We ran HSE06 on Al2SiS (I-42d, tetragonal) and found that its theoretical band gap is 1.75 eV.
We ran r2SCAN on Mg4Rh2AlSi (P-6m2) and found that its interband ε2 (3 eV) is 11 and its interband ε2 (5 eV) is 5.5.
When C12H9ClMnN8 (P-1, triclinic) is calculated with r2SCAN with spin–orbit coupling, the magnetic anisotropy constant is 0.016 MJ/m³ and the magnetic anisotropy energy is 0.033 meV per magnetic atom.
When a sodium fluoride (100) [Fm-3m]/InGaN2(010) [Pmc21] [wurtzite (10-10)] junction is calculated with r2SCAN+rVV10, the work of separation is 0.661 J/m², the shortest distance across is 2.27 Å and the interface dipole is -1.81 eV.
When Sr2Cd(BO3)2 (C2/m) is calculated with r2SCAN, the energy above hull is 0.0 meV/atom, the cohesive energy is 5.81 eV/atom and the density is 4.95 g/cm³.
When Sb2TeSe2 (R-3m) is calculated with r2SCAN+rVV10 (remark: has imaginary modes), the most imaginary phonon frequency is -14 cm-1 and the highest phonon frequency is 195 cm-1.
We ran r2SCAN+rVV10 on TaBS (P-3m1, trigonal) and found that its colour CIELAB (L*) is 69, its colour CIELAB (a*) is 2, its colour CIELAB (b*) is 0.00 and its colour CIELAB (C*) is 2.
When C9H10N2O5 (P-1) is calculated with r2SCAN+rVV10, the elastic constant (C24) is 0.2 GPa, the elastic constant (C25) is 0.7 GPa, the elastic constant (C26) is -3.5 GPa, the elastic constant (C34) is -15.4 GPa, the elastic constant (C35) is -4.4 GPa and the elastic constant (C36) is 1.6 GPa.
We ran HSE06 on CoFe2ScC (P4/mmm, tetragonal) and found that its theoretical band gap is 0.00 eV.
When electrons as charge carriers in ordered Bi2Te2.5S0.5 (Cm, monoclinic) is calculated with HSE06 with spin–orbit coupling, the Seebeck coefficient at 900 K (doping 1e+18 per cm³) is -15 μV/K, the Seebeck coefficient at 900 K (doping 1e+19 per cm³) is -34 μV/K and the Seebeck coefficient at 900 K (doping 1e+20 per cm³) is -94 μV/K.
When LaCoO3 (R-3c) is measured, the density is 7280 kg/m³, or 7.28 g/cm³ (298 K, theoretical density from lattice constants). When LaCoO3 (R-3c) is calculated with r2SCAN+U, the density is 7.32 g/cm³ and the energy above competing phases is -27 meV/atom.
When La6Al3Se14 (P3) is calculated with r2SCAN+rVV10, the electrons per atom (filled shells, La 5d) is 1.8, the electrons per atom (filled shells, La 4f) is 0.2, the band centre from the Fermi level (filled shells, La 4f) is -1.22 eV, the electrons per atom (filled shells, Al 3p) is 1.7, the electrons per atom (filled shells, Se 4p) is 4.6 and the band centre from the Fermi level (filled shells, Se 4p) is -1.86 eV.
We ran r2SCAN+U on CrSc2MnO6 (P21/c, monoclinic) and found that its highest phonon frequency is 734 cm-1, its highest longitudinal phonon frequency at gamma is 732 cm-1, its mean phonon frequency is 384 cm-1, its Debye temperature of the mean phonon frequency is 736 K, its widest phonon gap is 0 cm-1 and its zero point energy is 71.4 meV/atom.
We ran r2SCAN+rVV10 on AgNH3Br (P21/m, monoclinic) and found that its electrons per atom (filled shells, Br 4p) is 5.6 and its band centre from the valence band top (filled shells, Br 4p) is -2.18 eV.
When full-Heusler TiFe2Si is calculated with r2SCAN, the strongest Raman line is 329 cm-1, the strongest Raman line percent of area is 100, the strongest Raman line efficiency is 600 ×10⁻⁹ per cm per sr, the total Raman efficiency is 600 ×10⁻⁹ per cm per sr and the mean electronic permittivity is 25.49.
When the (0001) surface of BiGeTe3 (P-31m) (ending in 3 Te over Ge) is calculated with r2SCAN+rVV10, the surface energy is 0.14 J/m².